Simulation summary

Crystal & Symmetry & Functional & Remark & Net magnetic moment [μB per formula unit] \\
\hline
Sc3Te & Pm-3m & GGA-PBE & - & 1.86 \\
VNbO4 & Pc & GGA-PBE & another spin order may be lower & 2.00 \\
Bi12Se19 & C2/m & r2SCAN+rVV10 & - & 0.00 \\
Ag2MnGeO4 & Pc & PBE+U & another spin order may be lower & 5.00 \\
PtIrBr7 & P21/c & r2SCAN+rVV10 & - & 0.00 \\
Fe9Zn2Cd & Cmmm & HSE & another spin order may be lower & 25.91 \\
MgCu2O4 & Fd-3m & LDA & - & 0.00 \\
Cs2CdSnTe4 & I-42m & r2SCAN+rVV10 & - & 0.00 \\
CaY5Ag6 & Cmmm & r²SCAN & - & 0.00 \\
Ta3BS & Cmcm & r2SCAN+rVV10 & - & 0.00 \\
FrFeSe2 & C2/c & r2SCAN+rVV10 & - & 0.00 \\
Rb2LuScO4 & C2/m & r2SCAN+rVV10 & - & 0.00 \\
Sr2Fe2BiSbN & Cm & HSE & - & 0.42 \\
Y5Ge4Se14 & C2/m & r²SCAN & - & 0.00 \\
C16H12Br2CuN8 & P-1 & r2SCAN+rVV10 & - & 1.00 \\
cubic perovskite NdAlO3 & Pm-3m & GGA-PBEsol & not the ground state & 3.0 \\
Gd3Ni7P4 & C2/m & PBE+U & another spin order may be lower & 21.21 \\
K2LaRu2O7 & I4/mmm & r²SCAN & - & 0.00 \\
YMn2GeSi & I4mm & r²SCAN & - & 0.00 \\
Co3Ni4Cu & P4mm & GGA-PBE & another spin order may be lower & 7.36 \\
CoFe & Amm2 & GGA-PBEsol & - & 4.38 \\
La11Au12ZnBi16 & P1 & HSEsol & - & 0.00 \\
BaLa3Fe4O12 & R32 & r2SCAN+U & - & 0.00 \\
Hg3TeSe2 & Cc & r2SCAN+rVV10 & - & 0.00 \\